DFT results

SnGeSi10 in P3m1
functional: PBEsol
lowest optical phonon at the zone centre (negative if imaginary): 47.78 cm⁻¹

SmCdGa in P6̄2m
functional: HSE06
undoped Seebeck coefficient (300 K): -14 μV/K
undoped Seebeck coefficient (600 K): -23 μV/K
undoped Seebeck coefficient (900 K): -24 μV/K

Ni5Ir in P-62m
functional: r2SCAN
absorption of a small sphere in water (400 to 700 nm): 11 μm²/μm³
absorption of a small sphere in water (700 to 1350 nm): 3.1 μm²/μm³

Sr2Zn3Ga4Al in P-4m2
functional: r2SCAN
volume: 20.3 Å³ per atom

DyAlO₃ perovskite
functional: r2SCAN
mean electronic permittivity: 3.90
mean static permittivity: 16.4
mean polar phonon: 77 meV
mean phonon: 50 meV
measured: static permittivity = 17.6 (ceramic, at 10 GHz)

Mg₃Ag₄Al in R3̄m
functional: r2SCAN
reflectance (450 nm): 77 %
reflectance (550 nm): 65 %
reflectance (633 nm): 58 %
reflectance (650 nm): 57 %

BaAg₅Ga₇ in Imm2
functional: r2SCAN
nearest neighbours (Ga–Ga): 2.66 Å
nearest neighbours (Ag–Ga): 2.70 Å
nearest neighbours (Ag–Ag): 2.77 Å
nearest neighbours (Ba–Ga): 3.38 Å

AgSnTlS₃ in Cmcm, biaxial ε_∥ = +0.8%, (001) plane
functional: r2SCAN
lattice constant a: 3.893 Å
lattice constant b: 14.25 Å
lattice constant c: 10.52 Å
density: 6.002 g/cm³
mean distance to the nearest neighbour: 2.527 Å
shortest distance from Sn to its first shell of neighbours: 2.614 Å

CaBiO₂I in I4mm
functional: r2SCAN
volume: 21.5 Å³ per atom

BaZr₂F₁₀ in C2/c
functional: r2SCAN
static permittivity: 8.1

TaSnS₄ in C2/m, 2D form, 3-layer
functional: r²SCAN+D3(BJ)
remark: doubtful
work function: 5.76 eV

WMo₃Se₈ in P6̄m2, +1.5% uniaxial deformation along [112̄0]
functional: rVV10
energy relative to the unstrained cell: 2.184 meV/atom
uniaxial stress, positive in tension: 2.146 GPa

Mg₂Ag₂Sn in P4/mbm
functional: r2SCAN
interband ε2 (0.5 eV): 92
interband ε2 (0.75 eV): 94
interband ε2 (1 eV): 50
interband ε2 (1.25 eV): 45
interband ε2 (1.5 eV): 36
interband ε2 (2 eV): 15

AuNO2F6 in P2/m, at 1 GPa
functional: B3LYP
computed band gap: 4.28 eV

Y2Pt4ZnGe3 in P-4m2
functional: r2SCAN
reflectance (450 nm): 41 %
reflectance (550 nm): 45 %
reflectance (633 nm): 51 %
reflectance (650 nm): 53 %

Li₄NpO₅ in I4/m
functional: r2SCAN
elastic constant (C11): 152 GPa
elastic constant (C12): 47.3 GPa
elastic constant (C13): 57.3 GPa
elastic constant (C33): 198 GPa
elastic constant (C44): 68.5 GPa
elastic constant (C66): 59.3 GPa

LaCrTeO₆ in P3̄1c
functional: r²SCAN+U and HSE06
static permittivity: 13.5

Rb₂MgHF₃ in Immm
functional: r2SCAN
hole mass (along a): 1.3 m_e
hole mass (along b): 2.2 m_e

Sr(OH)Cl in P6₃mc, holes in the valence band
functional: r²SCAN with spin–orbit coupling
remark: The holes are so heavy that they may hop rather than move in bands, which the calculation assumes
Seebeck coefficient at 900 K (doping 1e+18 per cm³): 946 μV/K
Seebeck coefficient at 900 K (doping 1e+19 per cm³): 748 μV/K
Seebeck coefficient at 900 K (doping 1e+20 per cm³): 549 μV/K
Seebeck coefficient at 900 K (doping 1e+21 per cm³): 350 μV/K

Ni₄Pt₇ in P1̄
functional: r2SCAN
volume: 13.9 Å³ per atom

K₂CeYSe₄ in P2/m
functional: r²SCAN+rVV10
nearest neighbours (Y–Se): 2.89 Å
nearest neighbours (Ce–Se): 2.97 Å
nearest neighbours (K–Se): 3.26 Å

V₆CuAg₃ in Amm2
functional: SOGGA
remark: doubtful: it includes the strain energy of another functional's geometry
energy of formation: 0.14 eV per atom

MnRh2Sb in Fm-3m, on the lattice of MnCo2Sb
functional: SevenNet-l3i5 (machine-learned potential)
lowest optical phonon at the zone centre (negative if imaginary): 169.6 cm⁻¹

fcc Cu(110)/β-PbF₂(110), coincidence cell 3
functional: r²SCAN+rVV10 with HSE06 band edges
remark: this method failed a lab check: a barrier's change between two metals on one substrate
electron barrier: 1.78 eV
hole barrier: 3.65 eV